Calculated properties

1. orthorhombic GeO4Sr2 (Pna2_1, #33), point defect Si_i: r2SCAN meta-GGA (remark: with the framework broken) Si binding energy (one added atom) -1.54 eV